Computed values

According to a learned potential, harmonic, on a structure that the potential relaxed and DFT didn't, Ca₂FeMo₃O₁₂ in I4₁/a (element: Fe) has an upper edge divided by lower edge of the lowest-frequency gap in the phonon spectrum computed with a machine-learning force field (1 without a gap) of 1.6, a zero-point energy from a machine-learned potential of 69.5 meV/atom, a vibrational entropy at 298 K by a learned potential of 376 J/(mol K) and an average vibrational frequency of Fe from a machine-learning potential of 120 cm^-1.

At the r²SCAN level, stoichiometric CoAl shows a ΔV/V on formation from the elements of -15.11 %, a ΔfH of -104.48 kJ/mol, an energy above the convex hull of competing phases of -48.18 kJ/mol, an E of 284.400 GPa, an inverse volume compressibility of 195.0 GPa and a shear modulus of 113.200 GPa.

At the r²SCAN level, MgAg₂Zn₆ in Immm shows an E above hull of 64 meV/atom, a cohesion energy of 1.83 eV per atom, a DOS at the Fermi level of 0.27 per eV per atom, a bare electronic specific heat coefficient γ of 5.76 mJ/(mol K²) and a density of 7.33 g/cm3.

At the PBEsol+DMFT at 600 K with a fixed double counting level, V9Cr3Ni4 in P4/mmm shows a magnetic-ion contribution to the states at the poorer edge of the DMFT gap (0 if there is no gap or a wide band sets it) of 0.00 % and an electronic heat capacity coefficient by DMFT of 110 mJ/(mol K²).

According to r²SCAN, Co-alloyed AuSn (Co site fraction 2/10 on the Au sublattice) has a ΔV/V on formation from the elements of -1.54 %, a ΔfH of -0.143 eV/atom and an energy above the convex hull of competing phases of 0.024 eV/atom.

At the PBEsol+DMFT level, Y₂Co₂In in Immm shows a Sommerfeld coefficient γ of 17.300 mJ/(mol K²).

According to r2SCAN+rVV10, harmonic, LiBiS₂ in P3̄m1 has a high-to-low edge ratio of the lowest-lying vibrational band gap at the r2SCAN level (1 if no gap opens) of 1, a zero-point energy (ZPE) calculated with r2SCAN of 29.7 meV/atom and a r2SCAN vibrational entropy at 298 K of 143.6 J/(mol K).

According to r2SCAN+U, Nb₉MoO₂₅ in C2 has a heat capacity Cv at 50 K of 91 J/(mol K), a heat capacity Cv at 100 K of 273 J/(mol K), a heat capacity Cv at 200 K of 532 J/(mol K), a heat capacity Cv at 298 K of 662 J/(mol K), a heat capacity Cv at 600 K of 805 J/(mol K) and a heat capacity Cv at 1000 K of 847 J/(mol K).

According to r2SCAN+rVV10, 65.6SiO₂·31.8GeO₂·2.6P₂O₅ glass (remark: a learned potential made the glass; the cells have voids) has a S_vib(300 K) of 1.88 k_B per atom and a zero-point energy per atom of 97.3 meV/atom.

According to r2SCAN+U, K₄LiPu₃O₈ in C2/m has an E above hull of 48 meV/atom, a DOS at the Fermi level of 0.21 per eV per atom, a bare electronic specific heat coefficient γ of 8.0 mJ/(mol K²), a density of 6.47 g/cm3 and an electronic density of states N(EF) with SO coupling of 0.22 per eV per atom.

According to PBEsol+DMFT, Ti₂IrPtNi₂Al₂ in P4̄m2 has a Sommerfeld coefficient γ of 19.568 mJ/(mol K²).

According to r²SCAN, CoNiPt₂ in P4/mmm has an E above hull of 7 meV/atom, a cohesion energy of 5.32 eV per atom, a DOS at the Fermi level of 0.99 per eV per atom, a bare electronic specific heat coefficient γ of 9.36 mJ/(mol K²), a density of 15.95 g/cm3 and an energy of formation including the spin-orbit interaction of -0.125 eV per atom.

According to PBEsol+DMFT, HfSc₅Rh₄In₆ in Amm2 has a Sommerfeld coefficient γ of 23.71 mJ/(mol K²).

At the r2SCAN+rVV10 level, VS₃ in P2₁/m shows an E above hull of 88 meV/atom, a cohesion energy of 4.27 eV per atom, a DOS at the Fermi level of 0.26 per eV per atom, a bare electronic specific heat coefficient γ of 2.48 mJ/(mol K²) and a density of 3.57 g/cm3.

According to r²SCAN, TaNb₂Ga₂ in P4/mbm has an E above hull of 0.0 meV/atom, a cohesion energy of 5.75 eV per atom, a DOS at the Fermi level of 0.35 per eV per atom, a bare electronic specific heat coefficient γ of 4.10 mJ/(mol K²), a density of 10.12 g/cm3 and an energy of formation including the spin-orbit interaction of -0.448 eV per atom.

At the PBEsol+DMFT level, CrC in Fm3̄m shows a Sommerfeld coefficient γ of 9.234 mJ/(mol K²).